Computed values

| Formula | Space group | Case | Theory | Enthalpy of dissolution per Hf atom [eV] | Enthalpy of dissolution per Hf atom at saturation [eV] | ΔV_rel(Hf) [Å³] |
|---|---|---|---|---|---|---|
| tetragonal Ti2CN | P4/mmm | single hafnium impurity atom | r2SCAN | -1.93 | 0.30 | 5.1 |